Simulation summary

formula; symmetry; theory; remark; result
Ba3P4; Fdd2; r2SCAN+rVV10 and r2SCAN; signs depend on the cell's orientation; "piezoelectric stress coefficient (e15) -0.03 C/m²; piezoelectric stress coefficient (e24) 0.00 C/m²; piezoelectric stress coefficient (e31) 0.15 C/m²; piezoelectric stress coefficient (e32) 0.07 C/m²; piezoelectric stress coefficient (e33) 0.17 C/m²"
OsO2/AlGaSb2(001); -; r2SCAN with HSE06 band edges; this method failed its lab check; "electron barrier 0.58 eV; hole barrier 0.26 eV"